First-principles data

Compound; Symmetry; Case; Theory; Result
CaHfSe3; P6_3/mmc; -; r2SCAN+rVV10; "colour CIELAB (L*) 63; colour CIELAB (a*) -5; colour CIELAB (b*) -2; colour CIELAB (C*) 6"
WBe12; I4/mmm; (101) surface, ending in Be over 4 Be; DFT (r2SCAN); work function 4.77 eV